DFT results

fingerite (Cu11V6O26) by Boltzmann equation in r²SCAN+U (remark: without scattering by spins) -> lattice thermal conductivity anisotropy κ_max/κ_min at 300 K (r2SCAN+U, BTE) 1.71, minimum over directions of the lattice thermal conductivity κl at 300 K from Boltzmann transport using r2SCAN with a Hubbard U correction 1.42 W/m-K, directionally averaged κL at 300 K (BTE, r2SCAN+U) 1.94 W/m-K, average lattice thermal conductivity at 300 K for a grain size of 50 nm (r2SCAN+U) 1.5 W/m-K